Computed values

| compound | symmetry | theory | remark | energy relative to the F-43m structure [meV/atom] |
|---|---|---|---|---|
| Bi2Te3-type In2Te3 | R-3m | HSE06+D3(BJ) | doubtful: it includes the strain energy of another functional's geometry | -32.95 |